Simulation summary

According to GGA-PBE, Zr2VN (P63/mmc) (remark: another spin order may be lower) has a magnetic moment per formula unit of 1.31 μB.
According to HSEsol, the lithium lead fluoride Li₂PbF₆ (P3̄1m, trigonal) has a magnetic moment per formula unit of 0.00 μB.
According to LDA, the niobium cobalt platinum silicide Nb₃Co₂PtSi₃ (P3m1, trigonal) has a magnetic moment per formula unit of 0.00 μB.
At the r²SCAN level, the Ti-Pd-Zn compound Ti₃PdZn₂ (P4mm, tetragonal) shows a magnetic moment per formula unit of 0.23 μB.
At the GGA-PBEsol level, the magnesium nickel boride MgNiB (Pnma, orthorhombic) shows a magnetic moment per formula unit of 0.00 μB.
According to GGA-PBEsol, L12 FeNi₃ has a magnetic moment per formula unit of 4.86 μB.
At the GGA-PBE level, huntite-type ErAl₃B₄O₁₂ (remark: 4f moments left out) shows a magnetic moment per formula unit of 0.00 μB.
According to GGA-PBEsol, Ni10CuPd (P-6m2) (remark: another spin order may be lower) has a magnetic moment per formula unit of 7.01 μB.